Simulation summary

- BeGa2GeN4 (Pc, no. 7): r2SCAN unit cell volume 494.4 Å³, number of formula units Z 6
- ScIn2S4 (Imma, no. 74): HISS unit cell volume (28 atoms) 641.5 Å³